Calculated properties

CdZn₄O₅ (space group I4̄m2, No. 119) by HSE06 → volume of the unit cell 254.1 Å³, number of formula units Z 2, volume per atom 12.71 Å³
alpha-ThSi2-type SrSi₂ by PET-MAD-S 1.6 (machine-learned potential) → volume of the unit cell 276.1 Å³, number of atoms in the cell 12
Co₂Cu₃ (space group R3̄m, No. 166) by PET-OMat-S (machine-learned potential) → volume of the unit cell (hexagonal axes) 171.1 Å³, number of formula units Z 3
YI3 (space group R-3) by r2SCAN+D4 → volume of the unit cell (hexagonal axes) 1044 Å³, number of formula units Z 6